Computed values

compound, symmetry, theory, CIELAB lightness L*, CIELAB a*, b*, chroma C*
nickel aluminum boride Ni₃AlB, No. 194, r2SCAN, 67, 9, -5, 10
ScMgPtAg intermetallic, No. 216, r2SCAN, 74, 5, 5, 8